* Pm6IrO12 (R-3): HSE06 hybrid DFT (remark: 4f levels left out) computed minimum direct band gap 2.15 eV